We ran PBEsol on AgCo2Mg6 (P-3m1) and found that its transverse acoustic velocity v_T in polycrystalline form is 2.615 km s⁻¹ and its Debye temperature derived from elastic moduli is 340.7 K.
When N2OTaY (Pmc21) is calculated with PBEsol, the transverse acoustic velocity v_T in polycrystalline form is 3.408 km s⁻¹ and the Debye temperature derived from elastic moduli is 487.2 K.
When FeGa6Ru (Pmn21) is calculated with B3LYP, the transverse acoustic velocity v_T in polycrystalline form is 3.081 km s⁻¹ and the Debye temperature derived from elastic moduli is 392.9 K.
We ran MACE-MPA-0 (machine-learned potential) on SrCuO6I (P-31c) and found that its transverse acoustic velocity v_T in polycrystalline form is 2.656 km s⁻¹ and its Debye temperature derived from elastic moduli is 364.8 K.